When trigonal SrLaIr (P3m1) is calculated with r2SCAN+rVV10, the layer net moment is 0.34 μB per formula unit, the layer thickness between outermost nuclei is 3.07 Å, the layer strain when freed is 0.6 %, the layer spacing in the crystal is 6.90 Å and the shortest contact between layers is 4.47 Å.